Calculated properties

DFT-PBE run on trigonal AlB2P2As (space group No. 156) finished: volume of the conventional unit cell (6 atoms) = 92.33 Å³, volume per atom = 15.39 Å³
DFT (r2SCAN) run on cubic ordered Hf0.75Ti0.25O2 (space group No. 215) finished: volume of the conventional unit cell = 128.6 Å³, number of atoms in the cell = 12
revTPSS run on V6PdPt (space group Pm-3) finished: volume of the conventional unit cell = 108.1 Å³, number of atoms in the cell = 8
hybrid DFT (HSE06) run on tetragonal NbW5Mo2 (space group No. 139) finished: volume of the conventional unit cell = 254.3 Å³, number of formula units Z = 2
DFT-PBEsol run on InGaAlSb3 (space group Pmm2) finished: volume of the conventional unit cell (Z = 2) = 369.1 Å³, volume per atom = 30.76 Å³
DFT (r2SCAN) run on Sr2RhZn (space group P21/m) finished: volume of the conventional unit cell = 226.3 Å³, number of formula units Z = 2
DFT (r2SCAN) run on TiNiPt2AlGa (space group Amm2) finished: volume of the conventional unit cell = 170.1 Å³, number of atoms in the cell = 12
optB88-vdW run on rhombohedral La2CoSn (space group No. 160) finished: volume of the conventional unit cell (hexagonal axes, Z = 3) = 306.1 Å³, volume per atom = 25.51 Å³
DFT (r2SCAN) run on titanite-type CaSi2O5 (space group No. 15) finished: volume of the conventional unit cell (32 atoms) = 321.3 Å³
DFT (r2SCAN) run on monoclinic NaBa4SiS4 (space group No. 5) finished: volume of the conventional unit cell = 2535 Å³, number of atoms in the cell = 80
r2SCAN+rVV10 run on monoclinic C14H20BN (space group No. 11) finished: volume of the conventional unit cell (72 atoms) = 558.0 Å³
PET-OMAD-S (machine-learned potential) run on hexagonal Mg4SnC2Sb (space group No. 187) finished: volume of the conventional unit cell (Z = 1) = 141.6 Å³
DFT-PBEsol run on monoclinic Ca2Hf2ZrO8 (space group No. 12) finished: volume of the conventional unit cell (Z = 2) = 362.5 Å³
r2SCAN+U run on rhombohedral YBO3 (space group No. 167) finished: volume of the conventional unit cell (hexagonal axes, 30 atoms) = 356.4 Å³, volume per atom = 11.88 Å³
SCAN run on hexagonal CaHCl (space group No. 194) finished: volume of the conventional unit cell (Z = 2) = 101.9 Å³
DFT (r2SCAN) run on orthorhombic NaB13C2 (space group No. 74) finished: volume of the conventional unit cell = 498.6 Å³, number of atoms in the cell = 64
DFT-PBEsol run on tetragonal Pt2CoAl3 (space group No. 123) finished: volume of the conventional unit cell (Z = 1) = 79.60 Å³
hybrid DFT (HSE06) run on CsAlAsH (space group P3m1) finished: volume of the conventional unit cell (Z = 1) = 99.38 Å³
DFT-PBE run on trigonal NaGaOS (space group No. 156) finished: volume of the conventional unit cell = 72.02 Å³, number of atoms in the cell = 4
DFT (r2SCAN) run on B2 ScAg (space group Pm-3m) finished: volume of the conventional unit cell (Z = 1) = 39.79 Å³, volume per atom = 19.89 Å³
DFT-PBEsol run on trigonal CdO (space group No. 156) finished: volume of the conventional unit cell = 163.2 Å³, number of atoms in the cell = 10
DFT (LDA) run on HfCu4Al3 (space group P4/mmm) finished: volume of the conventional unit cell = 106.4 Å³, number of atoms in the cell = 8
DFT-PBEsol run on In4Al2NP5 (space group Pm) finished: volume of the conventional unit cell = 261.9 Å³, number of formula units Z = 1, volume per atom = 21.82 Å³
DFT (r2SCAN) run on orthorhombic Cu3Ge (space group No. 65) finished: volume of the conventional unit cell = 628.8 Å³, number of atoms in the cell = 48